Simulation summary

r2SCAN+D3(BJ) run on ordered Hf0.5Zr0.5S0.5Se1.5 (space group Cm, no. 8) finished: volume of the conventional unit cell (12 atoms) = 295.8 Å³
PET-OMat-S (machine-learned potential) run on ordered Ta1.5Nb1.5C2P (space group R32, no. 155) finished: conventional cell volume (hexagonal axes) = 556.1 Å³, number of atoms in the cell = 36
r2SCAN run on Ru2FeGa (space group Fm-3m, no. 225) finished: unit-cell volume = 210.9 Å³, number of formula units Z = 4, volume per atom = 13.18 Å³
r2SCAN+D3(BJ) run on Ca3Ga3Si2TaO14 (space group P321, no. 150) finished: volume of the conventional unit cell = 280.0 Å³, number of formula units Z = 1
rSCAN run on SiN2 (space group Pa-3) finished: cell volume (12 atoms) = 87.17 Å³, volume per atom = 7.264 Å³
PBEsol run on Na2LaYSe4 (space group P2/m, no. 10) finished: unit cell volume (8 atoms) = 210.6 Å³
PET-OMAD-S (machine-learned potential) run on WMo4 (space group R-3m, no. 166) finished: unit-cell volume (hexagonal axes) = 237.5 Å³, number of formula units Z = 3
r2SCAN run on KScOsO6 (space group F-43m) finished: conventional cell volume (Z = 4) = 488.2 Å³, volume per atom = 13.56 Å³